DFT results

- Te$_4$O$_9$ (space group #148): r2SCAN+rVV10 and r2SCAN strongest Raman line 339 cm-1, strongest Raman line percent of area 14, strongest Raman line efficiency 480 ×10⁻⁹ per cm per sr, total Raman efficiency 3500 ×10⁻⁹ per cm per sr, mean electronic permittivity 4.65
- wurtzite MgTe: r2SCAN+rVV10 and r2SCAN strongest Raman line 238 cm-1, strongest Raman line percent of area 63, strongest Raman line efficiency 16 ×10⁻⁹ per cm per sr, total Raman efficiency 26 ×10⁻⁹ per cm per sr, mean electronic permittivity 4.96
- LiCaPO4 (space group P31c): r2SCAN strongest Raman line 977 cm-1, strongest Raman line percent of area 19, strongest Raman line efficiency 20 ×10⁻⁹ per cm per sr, total Raman efficiency 110 ×10⁻⁹ per cm per sr, mean electronic permittivity 2.67
- ScNbPt$_2$Sn$_2$ (space group #31): r2SCAN strongest Raman line 242 cm-1, strongest Raman line percent of area 15, strongest Raman line efficiency 3000 ×10⁻⁹ per cm per sr, total Raman efficiency 20000 ×10⁻⁹ per cm per sr, mean electronic permittivity 17.53